Calculated properties

* ZnB2C8N8 [P-3m1]: hybrid DFT (HSE06) calculated band gap 7.33 eV
* CaNi4AsP2 [P4/mmm]: DFT (r2SCAN) formation energy -0.66 eV per atom
* rhombohedral Ni₂LiAtO₆ [#146]: r2SCAN+U energy above hull 83 meV/atom, density 6.49 g/cm³, formation energy with spin-orbit coupling -0.898 eV/atom
* AgZn2AlTe4 [I-42m], Si on Al's site: r2SCAN+rVV10 with HSE06 band edges (remark: further charges may be stable) zero phonon line (hole capture at charge -1) 1.51 eV, relaxation energy (hole capture at charge -1) 0.93 eV, emission peak if radiative (hole capture at charge -1) 0.57 eV, emission width at 300 K (hole capture at charge -1) 0.52 eV
* tetragonal Al₂ZnSc₃ [#123], +1.5% equibiaxial strain in (110): MACE-MPA-0 (machine-learned potential) lowest optical phonon at the zone centre (negative if imaginary) 106.1 cm⁻¹
* tetragonal InCuSr₂O₃S [#129]: SG4 volume 16.0 Å³ per atom
* monoclinic Pd₈Nb₂Ta [#12]: DFT (r2SCAN) nearest neighbours (Nb–Pd) 2.68 Å, nearest neighbours (Pd–Pd) 2.76 Å, nearest neighbours (Ta–Pd) 2.76 Å
* monoclinic Tb₂LaRb₃Se₆ [#12]: r2SCAN+rVV10 shifted to the HSE06 gap refractive index at 589 nm (perpendicular to the ab plane) 2.29, refractive index at 589 nm (along b) 2.45, refractive index at 589 nm (along a) 2.45